Calculated properties

V3Ag (Pm-3m) / r2SCAN meta-GGA / E_f 0.38 eV atom⁻¹
Ta2VRu5 (Pbam) / r2SCAN meta-GGA / E_f -0.38 eV atom⁻¹
LiLaCoAl2 (P4/mmm) / DFT-LDA / E_f -0.30 eV atom⁻¹
IrTe3 (P21/c) / r²SCAN+rVV10 / E_f -0.27 eV atom⁻¹
Sr4Ru4O11 (P1) / r2SCAN meta-GGA / E_f -1.96 eV atom⁻¹
K3Ce2ErS6 (C2/m) / r²SCAN+rVV10 / E_f -2.16 eV atom⁻¹
Rb3TaSe2Po2 (Fmm2) / WC / E_f -0.87 eV atom⁻¹
Ni5AlSe2 (I4/mmm) / r²SCAN+rVV10 / E_f -0.43 eV atom⁻¹
La2Co3ZnGe4 (P-4m2) / r2SCAN meta-GGA / E_f -0.49 eV atom⁻¹
OsCl6 (P-31m) / r²SCAN+rVV10 / E_f -0.58 eV atom⁻¹
Ti3Mo2Al (P4/mmm) / r2SCAN meta-GGA / E_f -0.23 eV atom⁻¹
Nb6RhNi (Pm-3) / DFT-LDA / E_f -0.15 eV atom⁻¹
KB3O5 (P21/c) / r2SCAN meta-GGA / E_f -2.59 eV atom⁻¹; vs observed: K2B6O10 (phase not stated): formation enthalpy -1107.4 kcal/mol (polycrystal, 298 K, solution calorimetry)
La2AgAl3Ge4 (P-4m2) / r2SCAN meta-GGA / E_f -0.42 eV atom⁻¹
ReCl3 (R-3m) / MACE-MPA-0 (a learned potential that was trained on PBE), at its own relaxed structure and not DFT's / E_f -0.68 eV atom⁻¹; vs observed: formation enthalpy -264 kJ/mol (298 K)
SrLaMnTaO6 (Pc) / r²SCAN+U / E_f -3.27 eV atom⁻¹
ZnHg4STe4 (Imm2) / PET-OMAD-S (machine-learned potential) / E_f -0.20 eV atom⁻¹
LiFeP (P4/nmm) / DFT (PBEsol) / E_f -0.71 eV atom⁻¹
Na14Tl (P42/mnm) / r2SCAN meta-GGA / E_f -0.02 eV atom⁻¹
ZrSnS2TeSe (Pm), (1+1) SL / r²SCAN+D3(BJ) / E_f -0.96 eV atom⁻¹
Pb3Ni2O5 (Cmmm) / r2SCAN meta-GGA / E_f -0.99 eV atom⁻¹
GdTiSbO6 (P312) / r2SCAN meta-GGA / E_f -2.81 eV atom⁻¹
Mn3Bi (Cmcm) / MACE-MPA-0 (machine-learned potential) / E_f 0.20 eV atom⁻¹
Y4CuGa (C2/c) / r2SCAN meta-GGA / E_f -0.26 eV atom⁻¹
AsFBr2 (Cm) / r²SCAN+D3(BJ) / E_f -1.18 eV atom⁻¹
Rb3Cd2CrCl9 (C2/m) / r²SCAN+U+rVV10 / E_f -1.74 eV atom⁻¹
VS2 (P63mc) / r²SCAN+rVV10 / E_f -1.03 eV atom⁻¹
Li2FeGaO4 (P2/m) / r²SCAN+U / E_f -2.08 eV atom⁻¹
rhombohedral Al4C3 (R-3m) / HSE06 hybrid DFT / E_f -0.18 eV atom⁻¹; vs observed: formation enthalpy -209 kJ/mol (298 K)
Sr3Pd4As4 (Pmmm) / r2SCAN meta-GGA / E_f -0.99 eV atom⁻¹
La2Ni3PdGa2 (P3m1) / r2SCAN meta-GGA / E_f -0.58 eV atom⁻¹
Ir2VGa (I4/mmm) / r2SCAN meta-GGA / E_f -0.55 eV atom⁻¹